| Compound | Space group | Theory | Result |
|---|---|---|---|
| MnCo3Ru2 | Amm2 | SevenNet-l3i5 (machine-learned potential) | unit cell volume 142.3 Å³; number of atoms in the cell 12 |
| tetragonal Au3Bi | No. 139 | r²SCAN | unit cell volume (Z = 2) 163.4 Å³; volume per atom 20.43 Å³ |
| orthorhombic ZnIn2SnO6 | No. 73 | r²SCAN | unit cell volume (Z = 8) 991.2 Å³ |
| orthorhombic nickel monoaluminide (NiAl) | No. 63 | PBEsol | unit cell volume (Z = 4) 97.89 Å³ |